We ran DFT (PBEsol) on FeCo2Ge4 (space group No. 12) ((001) in-plane biaxial strain of +1.6%) and found that its longest distance from Ge to its first shell of neighbours is 2.448 Å and its strain normal to the (001) plane is -1.163 %.